Simulation summary

r2SCAN predicts that Y₂ZnFe₃ (R-3m) (remark: doubtful) has an atomic volume of 17.3 Å³ per atom.
r2SCAN predicts that Li₂GeIrO₆ (R3) has an atomic volume of 10.2 Å³ per atom.
r2SCAN+U predicts that KCu5V3O13 (P-1) has a T_CW of -27 K.
r2SCAN+rVV10 gives BaGd₂S₄ (Pnma) (calculated at 300 K) a percentage ratio of third-order to harmonic forces under classical thermal sampling of 18, a four-phonon scattering as a percentage of all scattering of heat-carrying phonons of 5 and a wave-like tunneling share of κ_L in percent of 5.
r2SCAN+rVV10 with HSE06 band edges predicts that CaSnO₃(001) [Pnma] covered by TiSi₂(111) [Fddd] (remark: this method failed a lab check: a barrier's change between two metals on one substrate) has a Schottky barrier height for electrons of 0.605 eV and a Schottky barrier height for holes of 3.60 eV.
r2SCAN predicts that Cu₂AgAu₂ (P4/mbm) has a DOS at the Fermi level of 0.30 per eV per atom.
PBEsol+DMFT at 600 K with a fixed double counting predicts that CoPd₅Ge₃ (R3m) (double counting: fixed, bands: pbesol, kelvin: 600) has a smaller of the magnetic-ion shares of the valence and conduction band edge states in DMFT, taken as 0 when no gap exists or a wide band sets it of 0.00 %.
r2SCAN+rVV10 predicts that a film of Yb(110) [Fm-3m] on TbNiSb(110) [F-43m] has a minimum atom–atom distance between film and substrate of 2.63 Å and an interfacial dipole of -0.647 eV.
PBEsol gives Ti2VCN2 (Immm) a net magnetization of 0.00 μB/atom.
PBEsol predicts that Ca4IrRh3Ag2 (Cm) has a density of states within about 0.4 eV of the Fermi energy of 0.680 states/eV per atom, a Voigt–Reuss–Hill shear modulus of 31.99 GPa, a Hill Young's modulus E_H of 85.49 GPa, a highest zone-center phonon frequency of the computed cell of 236.4 cm-1, a Ca₂Rh₂Ag–Ca₂Ir₂Ag mixing energy (Immm endmembers as reference) of 7.260 meV/atom and a ν_VRH of 0.336.
HSE06+SOC predicts that holes in BaAg₂GeTe₃S (P1) has a maximum power factor divided by relaxation time at 300 K of 3.1 ×10¹⁰ W/(m K² s), a maximum power factor divided by relaxation time at 600 K of 8.3 ×10¹⁰ W/(m K² s) and a maximum power factor divided by relaxation time at 900 K of 15 ×10¹⁰ W/(m K² s).
HSE06 predicts that Mn₄B₂S₆O₂₅ (P-3) has a high-frequency dielectric constant of 2.59, an index of refraction of 1.61, a Δn of 0.002, a sub-gap reflectivity R of 0.055 and an optical polarizability of 36.9 Å³ per formula unit.
TASK predicts that Mg₄Se₃S (R-3m) has a computed bandgap energy of 4.07 eV.
r2SCAN gives Zr3Cu2Ga4 (C2/m) an interband contribution to ε_2 at 3 eV of 13 and an interband contribution to ε_2 at 5 eV of 13.
r2SCAN gives LaSc₅O₉ (Cm) (-2.4% uniaxial deformation along [010]) an atomic volume of 11.9 Å³ per atom.
AM05 predicts that BaCaAu6Ga2 (P4mm) (1 + 1 superlattice) (remark: doubtful: it includes the strain energy of another functional's geometry) has a formation energy from the elements of -0.43 eV per atom.
PBEsol gives BeCdGeS₃O (P1) (+2% biaxial (010) strain at constant perpendicular cell length) an elastic strain energy of 6.549 meV/atom and an average in-plane stress (tensile positive) of 2.739 GPa.
r2SCAN+SOC predicts that holes in ZnTe has a thermopower S with 1e+18 carriers/cm³ at 300 K of 452 μV/K, a thermopower S with 1e+19 carriers/cm³ at 300 K of 258 μV/K, a thermopower S with 1e+20 carriers/cm³ at 300 K of 98 μV/K and a thermopower S with 1e+21 carriers/cm³ at 300 K of 30 μV/K.
r2SCAN+rVV10 gives CaLa2AlN (P4/mmm) a V_zz at the Ca nucleus of -6.53 ×10²¹ V/m², a (V_xx − V_yy)/V_zz at the Ca site of 0.00, an unsigned quadrupole coupling constant (QCC) of Ca of 6.44 MHz, a highest-frequency Ca NQR line of 1.38 MHz, a V_zz at the La nucleus of -25.4 ×10²¹ V/m² and a (V_xx − V_yy)/V_zz at the La site of 0.20.
r2SCAN+rVV10 with HSE06 band edges predicts that a ZrSSe/MoTe₂ van der Waals heterostructure (remark: unreliable, as it has next to no gap; this method failed a lab check: barrier for holes) has a valence band offset E_v(MoTe₂) − E_v(ZrSSe) of 1.097 eV.
HSE06 predicts that YTaN₂ (Pnma) has a computed E_g (with SOC) of 0.00 eV.
r2SCAN gives a (101)-oriented ZrPd₂Pt₅ surface (I4/mmm) (terminated by half a layer of Pt over Pt and Pt and, on the other side, terminated by half a layer of Pt over Pd, Pt and Zr) a mean surface energy γ of 2.11 J m⁻² and an average of the principal surface stresses (mean of both faces, tension positive) of 2.4 N/m.
vdW-DF gives ZrAg₂In (P2/m) an atomic volume of 21.8 Å³ per atom.
r2SCAN gives La₂MnPt₄Si₃ (P-4m2) an average QTAIM atomic volume of La of 20.3 Å^3, an average QTAIM atomic volume of Mn of 12.0 Å^3, an average QTAIM atomic volume of Pt of 23.5 Å^3 and an average QTAIM atomic volume of Si of 13.2 Å^3.